DFT results

compound	space group	method	result
orthorhombic CuBSe2	Pna21, orthorhombic	r2SCAN shifted to the HSE06 gap	refractive index in the long-wavelength limit 2.79; ε_inf 7.80; index of refraction at 589 nm 3.00; long-wavelength refractive-index anisotropy 0.075; double refraction for 589 nm light 0.106; Abbe number (ν_d) 11
ThOs4As12	Im-3	r2SCAN shifted to the HSE06 gap	refractive index in the long-wavelength limit 4.43; ε_inf 19.6; index of refraction at 589 nm 4.87; photon energy hν at the 1 per micron onset of direct absorption 1.14 eV; computed absorption edge offset above E_g 0.43 eV; photon energy hν at the 10 per micron onset of direct absorption 1.67 eV
triclinic C30H24Cl2CuN4O2	P-1, triclinic	r2SCAN+rVV10 shifted to the HSE06 gap	refractive index in the long-wavelength limit 1.83; ε_inf 3.34; index of refraction at 589 nm 1.90; long-wavelength refractive-index anisotropy 0.244; double refraction for 589 nm light 0.296; photon energy hν at the 1 per micron onset of direct absorption 3.07 eV
monoclinic Li2MnF5 (lithium manganese fluoride)	C2/c, monoclinic	r2SCAN+U shifted to the HSE06 gap	refractive index in the long-wavelength limit 1.49; ε_inf 2.22; index of refraction at 589 nm 1.50; long-wavelength refractive-index anisotropy 0.083; double refraction for 589 nm light 0.089; Abbe number (ν_d) 53
tetragonal RbGaTe2 (rubidium gallium telluride)	I4/mcm, tetragonal	r2SCAN+rVV10 shifted to the HSE06 gap	refractive index in the long-wavelength limit 2.55; ε_inf 6.52; index of refraction at 589 nm 2.84; long-wavelength refractive-index anisotropy 0.279; double refraction for 589 nm light 0.340; photon energy hν at the 1 per micron onset of direct absorption 2.53 eV
monoclinic K6ICl5	C2/m, monoclinic	r2SCAN+rVV10 shifted to the HSE06 gap	refractive index in the long-wavelength limit 1.59; ε_inf 2.51; index of refraction at 589 nm 1.61; long-wavelength refractive-index anisotropy 0.001; double refraction for 589 nm light 0.001; Abbe number (ν_d) 42
rhombohedral Gd7RuI12 (gadolinium ruthenium iodide)	R-3, rhombohedral	r2SCAN+rVV10 shifted to the HSE06 gap	refractive index in the long-wavelength limit 3.03; ε_inf 9.17; index of refraction at 589 nm 2.39; long-wavelength refractive-index anisotropy 0.840; double refraction for 589 nm light 0.322; photon energy hν at the 1 per micron onset of direct absorption 0.55 eV
tetragonal Rb3FeCl5 (rubidium iron chloride)	I422, tetragonal	r2SCAN+U+rVV10 shifted to the HSE06 gap	refractive index in the long-wavelength limit 1.64; ε_inf 2.70; index of refraction at 589 nm 1.66; long-wavelength refractive-index anisotropy 0.009; double refraction for 589 nm light 0.010; Abbe number (ν_d) 41
tetragonal GaPaMoO6 (gallium protactinium molybdenum oxide)	P42nm, tetragonal	r2SCAN shifted to the HSE06 gap	refractive index in the long-wavelength limit 2.56; ε_inf 6.56; index of refraction at 589 nm 2.44; long-wavelength refractive-index anisotropy 0.192; double refraction for 589 nm light 0.021; photon energy hν at the 1 per micron onset of direct absorption 1.70 eV
triclinic C14H16N2O2S	P-1, triclinic	r2SCAN+rVV10 shifted to the HSE06 gap	refractive index in the long-wavelength limit 1.81; ε_inf 3.27; index of refraction at 589 nm 1.87; long-wavelength refractive-index anisotropy 0.170; double refraction for 589 nm light 0.227; Abbe number (ν_d) 17
Ca2WO5	P21/c	r2SCAN shifted to the HSE06 gap	refractive index in the long-wavelength limit 2.07; ε_inf 4.30; index of refraction at 589 nm 2.14; long-wavelength refractive-index anisotropy 0.137; double refraction for 589 nm light 0.154; Abbe number (ν_d) 24
monoclinic IrPSe	P21/c, monoclinic	r2SCAN shifted to the HSE06 gap	refractive index in the long-wavelength limit 3.62; ε_inf 13.1; index of refraction at 589 nm 4.20; long-wavelength refractive-index anisotropy 0.090; double refraction for 589 nm light 0.288; photon energy hν at the 1 per micron onset of direct absorption 2.24 eV
Cs2Ag2TiSe4	C222	r2SCAN+rVV10 shifted to the HSE06 gap	refractive index in the long-wavelength limit 2.33; ε_inf 5.42; index of refraction at 589 nm 2.53; long-wavelength refractive-index anisotropy 0.062; double refraction for 589 nm light 0.081; photon energy hν at the 1 per micron onset of direct absorption 2.71 eV
monoclinic C16H10O5	Pc, monoclinic	r2SCAN+rVV10 shifted to the HSE06 gap	refractive index in the long-wavelength limit 1.78; ε_inf 3.18; index of refraction at 589 nm 1.83; long-wavelength refractive-index anisotropy 0.219; double refraction for 589 nm light 0.246; Abbe number (ν_d) 22
monoclinic C2H3CuN4	P21/c, monoclinic	r2SCAN+rVV10 shifted to the HSE06 gap	refractive index in the long-wavelength limit 1.87; ε_inf 3.48; index of refraction at 589 nm 1.91; long-wavelength refractive-index anisotropy 0.272; double refraction for 589 nm light 0.293; Abbe number (ν_d) 26
trigonal SrCa2Cl6 (strontium calcium chloride)	P-31m, trigonal	r2SCAN+rVV10 shifted to the HSE06 gap	refractive index in the long-wavelength limit 1.66; ε_inf 2.74; index of refraction at 589 nm 1.68; long-wavelength refractive-index anisotropy 0.018; double refraction for 589 nm light 0.019; Abbe number (ν_d) 46